Simulation summary

| formula | symmetry | method | remark | result |
|---|---|---|---|---|
| rhenium(VII) oxide | #19 | HSE06 hybrid DFT | it relaxed far from the starting structure | cell volume V (Z = 8) 1175 Å³ |
| Ba5Pd4S | Immm | r2SCAN meta-GGA | - | cell volume V (Z = 2) 633.2 Å³; volume per atom 31.66 Å³ |
| cotunnite-type titanium dioxide | - | r2SCAN meta-GGA | - | cell volume V 102.4 Å³; number of formula units Z 4 |
| CmPd2 | #227 | HSE06 hybrid DFT | not the ground state | cell volume V 461.0 Å³; number of atoms in the cell 24 |
| LiAg3ZrSe4 | #215 | r2SCAN meta-GGA | - | cell volume V (Z = 1) 236.5 Å³; volume per atom 26.28 Å³ |
| Ga3PAsSb | #156 | DFT-LDA | - | cell volume V (6 atoms) 140.7 Å³ |
| RaBaPt2P2 | #164 | r2SCAN meta-GGA | - | cell volume V (6 atoms) 149.0 Å³ |
| bismuth telluride | #166 | vdW-DF-C09 | - | cell volume V (hexagonal axes, Z = 3) 517.0 Å³ |
| cubic Laves phase CaAl2 | - | r2SCAN meta-GGA | - | cell volume V 507.6 Å³; number of formula units Z 8 |
| Zr4Ga3Ge | #51 | r2SCAN meta-GGA | - | cell volume V (Z = 2) 305.6 Å³; volume per atom 19.10 Å³ |
| IrAl2 | #189 | r2SCAN meta-GGA | - | cell volume V (Z = 3) 129.9 Å³ |
| CsRbCaCl4 | I4mm | PET-MAD-S 1.6 (machine-learned potential) | - | cell volume V 485.0 Å³; number of formula units Z 2 |
| Mg5NiIn | #123 | GAM | - | cell volume V (7 atoms) 146.1 Å³ |
| Cs2Sn4Cl5Br5 | #8 | DFT (PBEsol) | - | cell volume V 986.5 Å³; number of formula units Z 2 |
| Ag5NiSn2 | #25 | DFT-LDA | - | cell volume V 133.0 Å³; number of formula units Z 1; volume per atom 16.62 Å³ |
| CoFe | #67 | MACE-MPA-0 (machine-learned potential) | - | cell volume V (Z = 4) 92.54 Å³; volume per atom 11.57 Å³ |
| La2Ni2Zn | #71 | r²SCAN+rVV10 | - | cell volume V 199.9 Å³; number of formula units Z 2 |
| HfGe2TiO8 | #21 | MACE-MPA-0 (machine-learned potential) | - | cell volume V 287.8 Å³; number of formula units Z 2 |
| Ag2BeSiO4 | #82 | DFT (PBEsol) | - | cell volume V (Z = 2) 175.8 Å³; volume per atom 10.99 Å³ |
| Ti5Mn4 | #162 | DFT (PBEsol) | - | cell volume V 235.4 Å³; number of formula units Z 2; volume per atom 13.08 Å³ |
| BaSi2S5 | #167 | r2SCAN meta-GGA | - | cell volume V (hexagonal axes, 192 atoms) 4860 Å³; volume per atom 25.31 Å³ |
| VWP2 | P-3m1 | r²SCAN-L | - | cell volume V 55.85 Å³; number of formula units Z 1 |
| LiYPtSb | F-43m | r2SCAN meta-GGA | - | cell volume V (Z = 4) 312.5 Å³ |
| Nb6MoPd | #69 | DFT (PBEsol) | - | cell volume V (32 atoms) 539.6 Å³ |
| Ir2SeSF2 | #6 | HSE06+D3 | - | cell volume V 100.4 Å³; number of formula units Z 1 |
| Ti3P2Se3 | P-62m | PET-OMAD-S (machine-learned potential) | - | cell volume V 139.4 Å³; number of formula units Z 1 |
| scheelite lutetium phosphate | - | SevenNet-0+D3(BJ) (machine-learned potential) | - | cell volume V 246.2 Å³; number of formula units Z 4; volume per atom 10.26 Å³ |
| CSi3 | #59 | DFT (PBEsol) | - | cell volume V 117.3 Å³; number of formula units Z 2 |
| Ta2CoIrGe2 | Cmm2 | DFT (PBEsol) | - | cell volume V 411.9 Å³; number of formula units Z 4 |
| Ti4AuZnC2 | P-6m2 | SevenNet-0 (machine-learned potential) | - | cell volume V (Z = 1) 113.4 Å³ |
| Cu3YAl2O6 | #12 | DFT (PBEsol) | - | cell volume V (Z = 2) 274.8 Å³ |
| LuNi2B2C | I4/mmm | PET-OMAD-S (machine-learned potential) | - | cell volume V (12 atoms) 123.3 Å³ |